Computed values

Formula	Symmetry	Case	Method	Remark	Magnetic moment [μB per atom]
MoAl2F9	P-3m1	-	r²SCAN+U	-	0.0
Mn2CaGe2	I4/mmm	-	DFT-r2SCAN	-	0.0
MgLiPO4	Cmcm	-	DFT-r2SCAN	-	0.0
CrCaS2	P4/nmm	-	DFT (LDA)	-	0.8
CuHg(SeO3)2	P21/c	-	vdW-DF-cx	in its own antiferromagnetic order	0.0
Co5NiGa6	-	(010) film, about 12 Å thick ({110} on the underlying cubic axes), with Fe for the outermost Co	DFT-r2SCAN	-	0.6
NiCuO2	C2/m	-1% biaxial strain parallel to (001)	DFT-r2SCAN	doubtful	0.2
Tl3Cr2Cl7	I4/mmm	-	r²SCAN+U+rVV10	-	0.7
Cu6GeO8	R-3m	-	r²SCAN+U	-	0.0
TaRuO4	I41md	-	DFT-HSE06	-	0.2
ordered Ba0.5Ca0.5CO3	P21/m	-	DFT-r2SCAN	-	0.0
Rh2HfAl	Fm-3m	-	DFT-r2SCAN	-	0.1